Simulation summary

When YZr2Fe9 (R-3m) is calculated with r2SCAN, the volume is 15 Å³/atom.
When La3NiBi (Pnma) is calculated with r²SCAN+rVV10, the volume is 30 Å³/atom.